Ba$_2$Sc$_2$Ge$_2$O (space group I4/mmm); r2SCAN+rVV10; electron occupation of the 5p subshell per barium atom 5.9; centroid of the occupied Ba 5p PDOS (E$_F$ = 0) -13.97 eV; electron occupation of the 3d subshell per scandium atom 1.6; centroid of the occupied Sc 3d PDOS (E$_F$ = 0) -2.76 eV; electron occupation of the 4s subshell per germanium atom 1.6; centroid of the occupied Ge 4s PDOS (E$_F$ = 0) -8.01 eV
HfSnO4 (space group Cmmm), interstitial Sn; r2SCAN with HSE06 band edges (remark: further charges may be stable); zero-phonon line for hole capture in charge state +2 2.48 eV; Franck–Condon relaxation energy on hole trapping by the +2 charge state 0.96 eV; average phonon energy ⟨ħω⟩ for hole trapping at a defect of charge +2 62 meV; lower limit of the Huang-Rhys parameter for hole capture at q = +2 15.3; classical hole capture barrier (q = +2) 0.60 eV; vertical emission energy for radiative hole capture by the +2 state 1.52 eV
GdGaO3 (space group Pnma); r2SCAN; high-frequency edge of the phonon DOS 678 cm^-1; arithmetic mean of the phonon frequencies 330 cm^-1; Debye temperature from the mean phonon frequency 633 K; maximum phonon gap width Δω$_{max}$ 31 cm^-1; ZPE 61.3 meV/atom; specific heat c$_v$ at 298 K 0.360 kJ/(kg K)
V2O3F3 (space group P1); r2SCAN+U; conduction-band effective mass 4.20 mₑ
Cs$_2$CrH$_4$F$_{10}$ (space group P2$_1$/c); r2SCAN+U; absolute value of the nuclear quadrupole coupling constant of chromium 37.1 MHz; highest Cr NQR frequency 19.0 MHz
ordered Ta$_{2.5}$Nb$_{0.5}$C$_2$ (space group C2/m); r2SCAN; G 151 GPa; elastic modulus (E) 382 GPa; transverse contraction ratio 0.27; D$_{calc}$ 13.5 g/cm^3; hydrostatic bulk modulus 273 GPa; universal anisotropy index (5G_V/G$_R$ + K$_V$/K$_R$ − 6) 0.24
Cs$_2$AgTaTe$_4$ (space group Fddd); r2SCAN+rVV10; average volume per atom 40.2 Å³/atom
Ba2ScBiO6 (space group R-3), neutral Li interstitial, 30-atom cell, from the pure elements; r2SCAN (remark: doubtful: it includes the strain energy of another functional's geometry); formation enthalpy 0.26 eV
In3AlP4 (space group P-43m), electrons; HSE06+SOC; maximum power factor divided by relaxation time at room temperature 7.0 ×10¹⁰ W/(m K² s); maximum power factor divided by relaxation time at 600 K 30 ×10¹⁰ W/(m K² s); maximum power factor divided by relaxation time at 900 K 71 ×10¹⁰ W/(m K² s)
Y$_4$RhIn (space group C2/c); r2SCAN; μ_0M_s 0.014 T; electron spin polarisation at ε$_F$ 10 %
La$_6$GeBi$_2$Te$_3$ (space group C2/m), neutral antisite Ge on the Bi sublattice (Ge$_\text{Bi}$), 36-atom supercell; r2SCAN; average nearest-neighbor outward relaxation at the defect site -0.160 Å; displacement d$_{max}$ of the most displaced host atom 0.193 Å
RbTiF5 (space group Imma); r2SCAN; energy offset between the first and second valence bands 0.19 eV
Ba$_3$ZnO$_4$ (space group R$\bar{3}$c); r2SCAN; calculated minimum vertical gap between the valence and conduction bands 2.57 eV
trirubidium hydrogen diselenate (space group C2/c), electrons as charge carriers; HSE06+SOC; S at carrier concentration 1e+18 cm⁻³ and T = 300 K -411 uV/K; S at carrier concentration 1e+19 cm⁻³ and T = 300 K -219 uV/K; S at carrier concentration 1e+20 cm⁻³ and T = 300 K -73 uV/K
Sr$_6$Ni$_5$O$_{15}$ (space group R32), at a temperature of 600 K; r2SCAN+U; grain-interior phonon thermal conductivity parallel to a at 100 nm grain size 1.0 W/(m K); grain-interior phonon thermal conductivity parallel to b at 100 nm grain size 1.0 W/(m K); grain-interior phonon thermal conductivity parallel to c at 100 nm grain size 2.1 W/(m K)
SrAu2GeS4 (space group I222); r2SCAN (remark: signs depend on the cell's orientation); second harmonic generation (SHG) coefficient d$_{14}$ -11.4 pm/V
Y2GeP (space group Cmcm); r2SCAN; 44 component of the elastic stiffness tensor in Voigt notation 38.4 GPa; 55 component of the elastic stiffness tensor in Voigt notation 92.8 GPa; 66 component of the elastic stiffness tensor in Voigt notation 52.3 GPa
Mg$_2$Hg$_2$ZnS$_5$ (space group R3m); HSE06; min. optical phonon freq. at Γ (imag. as negative) 24.27 cm^-1
orthorhombic tantalum nickel selenide; r2SCAN+rVV10; absolute value of the nuclear quadrupole coupling constant of tantalum 627 MHz; highest Ta NQR frequency 131 MHz
Rb2InBiI6 (space group R3), at 3 GPa; r2SCAN; min. optical phonon freq. at Γ (imag. as negative) 11.19 cm^-1
LaPt$_2$In$_3$ (space group P6/mmm); r2SCAN; Drude plasma frequency 5.62 eV; rms Fermi velocity ⟨v_F²⟩^(1/2) 7.84 ×10⁵ m/s; ρλ 13.3 ×10⁻¹⁶ Ω m²; lowest free-carrier plasma energy 5.54 eV; highest plasma frequency ω$_p$ in any direction 5.77 eV; resistivity × MFP along the best axis 13.0 ×10⁻¹⁶ Ω m²
PdAs$_3$ (space group Im$\bar{3}$); r2SCAN; mean atoms-in-molecules (AIM) charge on Pd -0.10 e; mean atoms-in-molecules (AIM) charge on As 0.03 e
C18H15CrNO3 (space group P-1), H vacancy, site 2i at 0.18 0.81 0.85, in equilibrium with the phases into which the crystal would decompose; r2SCAN+rVV10 with HSE06 band edges (remark: further charges may be stable); E$_f$(q = 0, E$_F$ = E$_{VBM}$) 2.09 eV; E$_f$(q = -1, E$_F$ = E$_{VBM}$) 5.29 eV
MnIr$_6$Ga$_5$ (space group Cmmm); r2SCAN; ΔE$_f$ -0.48 eV atom⁻¹
fcc Au(111) on an antiperovskite Sr$_3$BiN(110) substrate; r2SCAN+rVV10; shortest interatomic distance across the interface 2.94 Å
Sc$_7$TaPt$_2$Pd$_4$Zn$_2$ (space group Cm), dopants close together; r2SCAN; shortest Ta···Ta pair distance d$_{min}$ 2.717 Å
Y$_2$PtIn (space group P4/mmm); r2SCAN; electric field gradient V$_{zz}$ at Y 0.90 ×10²¹ V/m²; EFG asymmetry parameter η at the Y site 0.00; electric field gradient V$_{zz}$ at In -9.14 ×10²¹ V/m²; EFG asymmetry parameter η at the In site 0.00; absolute value of the nuclear quadrupole coupling constant of indium 171 MHz; highest In NQR frequency 28.4 MHz
Ba$_2$PdCu (space group P2$_1$/m); r2SCAN; Fermi-level DOS projected onto Ba 5d orbitals (per eV per Ba atom) 0.79; Fermi-level DOS projected onto Pd 4d orbitals (per eV per Pd atom) 0.12; Fermi-level DOS projected onto Cu 3d orbitals (per eV per Cu atom) 0.057
Ti$_3$CrIn$_2$C$_2$ (space group P3m1); r2SCAN; Drude plasma frequency 3.36 eV; rms Fermi velocity ⟨v_F²⟩^(1/2) 4.70 ×10⁵ m/s; ρλ 20.8 ×10⁻¹⁶ Ω m²; lowest free-carrier plasma energy 1.28 eV; highest plasma frequency ω$_p$ in any direction 4.02 eV; resistivity × MFP along the best axis 14.6 ×10⁻¹⁶ Ω m²
ordered MoSe$_{1.5}$S$_{0.5}$ (space group P3m1), S-site F (F$_\text{S}$), growth conditions giving the lowest defect formation energy; r2SCAN+rVV10 with HSE06 band edges; midgap formation energy 1.50 eV
Ca$_3$SbAs (space group Pmmn); HSE06+SOC; 600 K intrinsic carrier concentration 4.2e+14 per cm³; 900 K intrinsic carrier concentration 5.1e+16 per cm³
IrCuAl$_2$ (space group Cmme); r2SCAN+rVV10; G 109 GPa; elastic modulus (E) 275 GPa